[r2SCAN + SOC] CsKGeSe2S [C2/m]: spin splitting ΔEVB = 0.00 meV, valence-band spin-splitting coefficient α = 0.00 eV Å, conduction-band spin splitting = 0.00 meV, conduction-band spin-splitting constant α = 0.00 eV Å
[r2SCAN + SOC] C18H8BrClF2O3 [P-1]: spin splitting ΔEVB = 0.00 meV, valence-band spin-splitting coefficient α = 0.00 eV Å, conduction-band spin splitting = 0.00 meV, conduction-band spin-splitting constant α = 0.00 eV Å
[r2SCAN + SOC] rhombohedral Tl3F4 [R-3m, #166]: spin splitting ΔEVB = 0.00 meV, valence-band spin-splitting coefficient α = 0.00 eV Å, conduction-band spin splitting = 0.00 meV, conduction-band spin-splitting constant α = 0.00 eV Å
[r2SCAN + SOC] tetragonal LiAgCu2Br4 [I-42m, #121]: spin splitting ΔEVB = 5 meV, valence-band spin-splitting coefficient α = 0.14 eV Å, conduction-band spin splitting = 0.00 meV
[r2SCAN + SOC] AgH3C5O3S [P-1]: spin splitting ΔEVB = 0.00 meV, valence-band spin-splitting coefficient α = 0.00 eV Å, conduction-band spin splitting = 0.00 meV, conduction-band spin-splitting constant α = 0.00 eV Å
[r2SCAN + SOC] trigonal Cs3CaSn2F9 [P-3m1, #164]: spin splitting ΔEVB = 0.00 meV, valence-band spin-splitting coefficient α = 0.00 eV Å, conduction-band spin-orbit splitting ΔSO = 0.38 eV, conduction-band spin splitting = 0.00 meV, conduction-band spin-splitting constant α = 0.00 eV Å
[r2SCAN + SOC] CaSiSe3 [P21/c]: spin splitting ΔEVB = 0.00 meV, valence-band spin-splitting coefficient α = 0.00 eV Å, conduction-band spin splitting = 0.00 meV, conduction-band spin-splitting constant α = 0.00 eV Å
[r2SCAN + SOC] monoclinic K2LiInMo3O12 [P2_1, #4]: spin splitting ΔEVB = 2 meV, conduction-band spin splitting = 0.00 meV